Simulation summary

- HfZr3Sb4 (P3m1): DFT-r2SCAN ε_2 at 0.5 eV excluding the intraband (Drude) term 47, ε_2 at 0.75 eV excluding the intraband (Drude) term 40, ε_2 at 1 eV excluding the intraband (Drude) term 40, ε_2 at 1.25 eV excluding the intraband (Drude) term 28, ε_2 at 1.5 eV excluding the intraband (Drude) term 22, ε_2 at 2 eV excluding the intraband (Drude) term 13
- zinc-blende gallium arsenide, Se–Se defect pair (SeAs–SeAs): DFT-HSE06 (remark: shallow levels aren't counted) only stable charge state 2 e
- alpha-BeI2 (Ibam): r²SCAN+rVV10 11 component of the elastic stiffness tensor in Voigt notation 13.2 GPa, 12 component of the elastic stiffness tensor in Voigt notation 8.4 GPa, 13 component of the elastic stiffness tensor in Voigt notation 2.8 GPa, 22 component of the elastic stiffness tensor in Voigt notation 14.3 GPa, 23 component of the elastic stiffness tensor in Voigt notation 6.2 GPa, 33 component of the elastic stiffness tensor in Voigt notation 34.9 GPa
- Cr4ZnGaN2 (P-6m2): DFT-r2SCAN minimum chromium–nitrogen bond distance d_min 2.01 Å, minimum chromium–gallium bond distance d_min 2.66 Å, minimum chromium–zinc bond distance d_min 2.72 Å
- AgAlP₂S₆ (C2): r²SCAN+rVV10 effective electron mass at 6° to the a direction 0.35 m_e, effective electron mass in the b direction 0.38 m_e, m_e* at 6° from the ab-plane normal 0.91 m_e
- bismuthinite (Bi2S3) (Pnma): DFT-PBE high-frequency dielectric constant 12.2 [measured: electronic permittivity 10.9 (orthorhombic)]
- cristobalite-type BPO4 (I-4), at 300 K: DFT-r2SCAN lattice thermal conductivity along the a axis 55 W/mK, lattice thermal conductivity along the b axis 55 W/mK, phonon thermal conductivity parallel to c 48 W/mK
- V₃Cr₂Ni (P4/mmm): DFT-r2SCAN elastic shear modulus 69.7 GPa, modulus of elasticity in tension 181 GPa, Poisson's ratio 0.30, mass per unit volume 6.97 g/cm^3, bulk modulus (K) 149 GPa, elastic anisotropy (universal index) 0.24
- Ag₂MgSiS₄ (I4̄): DFT-r2SCAN 16 component of the elastic stiffness tensor in Voigt notation 0.5 GPa
- Si4Ge3Sn (Cm), -1% biaxial strain in the (001) plane: PET-OMAD-S (machine-learned potential) lowest ω_opt(Γ) (< 0 if imaginary) 36.04 1/cm
- K₂Zr(OH)₆ (R3̄): DFT-r2SCAN effective mass of electrons 4.50 m_e
- IrPtGeSi (Pmn2₁): DFT-HSE06 cell volume per atom 15.1 Å³/atom
- LaMg₅Ni₂ (Immm): DFT-r2SCAN ΔE_f -0.12 eV/atom
- ordered Al₀.₂₅In₀.₇₅O (Amm2): B3PW91 cell volume per atom 16.8 Å³/atom
- TiGe₂C₃ (P6₃mc): DFT-PBEsol cell volume per atom 12.3 Å³/atom
- Ti₃Cr₂Si₃ (P6₃/mcm), neutral H at an interstitial site (Hᵢ), 32-atom cell: DFT-PBEsol (remark: doubtful: the average over energy may be far from the value at the Fermi level itself, and can even change the other way) mean density of states in a window of roughly ±0.4 eV centred on E_F 0.799 states/eV per atom
- Pt₅PbSi (P4/mmm): DFT-r2SCAN electric field gradient V_zz at Pb 13.7 ×10²¹ V/m², (V_xx − V_yy)/V_zz at the Pb site 0.00, (V_xx − V_yy)/V_zz at the Si site 0.00
- SnGe₂Se₆ (C2/c): r²SCAN+rVV10 shifted to the HSE06 gap calculated absorption threshold measured from the band-gap energy 0.10 eV, photon energy at which the direct absorption coefficient reaches 10 μm⁻¹ 2.44 eV, α_dir(589 nm) 0.96 per μm, theoretical maximum power conversion efficiency of a 0.5 μm thick solar cell from direct absorption 19.9 %
- ordered Al₂Hf₀.₅Ti₀.₅O₅ (Amm2): HSE06+BSE ground-state direct-exciton binding energy 1.300 eV, energy of the first bright exciton 4.273 eV, index of refraction n at a wavelength of 589 nm accounting for electron-hole attraction 1.966
- zinc-blende ZnS (F-43m), Cl on S's site: DFT-HSE06 (remark: the host may rearrange around Cl_S(-1); at or just beyond a band edge in HSE06) charge-state transition level (−/+) referenced to the VBM 3.39 eV, charge-state transition level (−/+) under the CBM -0.02 eV
- Mg₂Zr₂Ti (I4/mmm): DFT-r2SCAN ΔE_f -0.01 eV/atom
- CuCd₂GaS₄ (Cm): HSE06+SOC undoped thermopower at 600 K with ∇T along the direction of best electrical conduction -354 μV/K, undoped thermopower at 900 K with ∇T along the direction of best electrical conduction -262 μV/K, Seebeck coefficient α without doping (second most conductive axis, T = 600 K) -862 μV/K, Seebeck coefficient α without doping (second most conductive axis, T = 900 K) -596 μV/K, Seebeck coefficient α without doping (third most conductive axis, T = 600 K) -933 μV/K, Seebeck coefficient α without doping (third most conductive axis, T = 900 K) -594 μV/K
- Ag₃SF (R3): HSE06+SOC intrinsic electrical conductivity divided by the relaxation time at 900 K 0.0013 ×10¹⁸ per Ω m s
- Ca₂AlGeAs (P2₁/m): DFT-r2SCAN bulk modulus B 52 GPa